Simulation summary

ZnGe2 (Fm-3m) by optB88-vdW (remark: doubtful: the k-mesh, or the interpolation on it, may be too coarse) -> electronic density of states near the Fermi level (within about 0.2 eV) 0.221 states/eV per atom, ⟨vF⟩ 6.020 10⁵ m/s
GaHgSe2 (I4/mcm, tetragonal), at 2 GPa by hybrid DFT (HSE06) -> electronic density of states near the Fermi level (within about 0.2 eV) 0.339 states/eV per atom